Computed values

CsCaBr<sub>3</sub> [No. 194] | r2SCAN+rVV10 | unit cell volume (Z = 2) 362.1 Å³ | volume per atom 36.21 Å³
AgSbOS [P4/nmm] | HSE06+D3 | cell volume (Z = 2) 131.1 Å³
CuMgInTe3 [P-4] | DFT (r2SCAN) | cell volume 755.3 Å³ | number of atoms in the cell 24
SrMn<sub>2</sub>As<sub>2</sub> [No. 164] | r2SCAN0 | volume of the unit cell 120.2 Å³ | number of formula units Z 1
BiSbCl<sub>6</sub> [No. 146] | HSE06+D3 | volume of the conventional unit cell (hexagonal axes) 751.9 Å³ | number of formula units Z 3 | volume per atom 31.33 Å³
Sc<sub>5</sub>AlN<sub>6</sub> [No. 12] | DFT (r2SCAN) | unit-cell volume 261.7 Å³ | number of atoms in the cell 24
InZn2 [R-3m] | DFT (LDA) | conventional cell volume (hexagonal axes, 9 atoms) 172.2 Å³
Mo<sub>2</sub>SSe<sub>3</sub> [No. 156] | DFT (LDA) | volume of the conventional unit cell (6 atoms) 112.0 Å³
Zr<sub>2</sub>SnSe<sub>6</sub> [No. 164] | r2SCAN+rVV10+SOC | unit cell volume 232.7 Å³ | number of atoms in the cell 9
Sn<sub>4</sub>S<sub>5</sub>Se<sub>3</sub> [No. 8] | PBE+D3(BJ) | conventional cell volume 568.3 Å³ | number of formula units Z 2 | volume per atom 23.68 Å³
Li2GeS3 [Imm2] | DFT (r2SCAN) | unit cell volume 241.7 Å³ | number of formula units Z 2 | volume per atom 20.14 Å³
CaMg<sub>2</sub>S<sub>3</sub> [No. 71] | DFT (r2SCAN) | cell volume (12 atoms) 233.5 Å³
hcp Mo | DFT (r2SCAN) | cell volume V 31.94 Å³ | number of atoms in the cell 2 | volume per atom 15.97 Å³
Au<sub>2</sub>AgGa [No. 139] | r2SCAN-L | cell volume V (8 atoms) 141.1 Å³
Hf<sub>4</sub>Zr<sub>6</sub>Rh<sub>9</sub>AuSn<sub>2</sub>Bi<sub>8</sub> [No. 81] | DFT (r2SCAN) | unit cell volume 655.2 Å³ | number of formula units Z 1
C<sub>5</sub>H<sub>7</sub>ClN<sub>2</sub>O<sub>3</sub>S [No. 14] | r2SCAN+rVV10 | volume of the unit cell (76 atoms) 815.5 Å³ | volume per atom 10.73 Å³
LiH<sub>5</sub>TeO<sub>6</sub> [No. 1] | r2SCAN+rVV10 | volume of the unit cell 113.1 Å³ | number of atoms in the cell 13 | volume per atom 8.700 Å³
SmAgUO<sub>5</sub> [No. 14] | DFT (r2SCAN) | cell volume (Z = 8) 938.9 Å³
Ti<sub>6</sub>AlGa<sub>2</sub>N<sub>3</sub> [No. 15] | DFT-PBEsol | volume of the conventional unit cell (Z = 4) 613.4 Å³ | volume per atom 12.78 Å³
Ba<sub>2</sub>LaSbO<sub>6</sub> [No. 225] | MACE-MPA-0 (machine-learned potential) | conventional cell volume (40 atoms) 667.7 Å³ | volume per atom 16.69 Å³
R8 Ge | DFT (r2SCAN) | unit-cell volume (hexagonal axes) 500.9 Å³ | number of atoms in the cell 24 | volume per atom 20.87 Å³
K<sub>2</sub>MgGeTe<sub>4</sub> [No. 121] | r2SCAN+rVV10 | cell volume 522.1 Å³ | number of atoms in the cell 16 | volume per atom 32.63 Å³
WMoS<sub>2</sub>Se<sub>2</sub> [No. 187] | HSE06+D3(BJ) | unit cell volume 106.5 Å³ | number of formula units Z 1
V<sub>3</sub>Te<sub>2</sub>Se [No. 63] | r2SCAN+rVV10 | volume of the unit cell (Z = 4) 507.1 Å³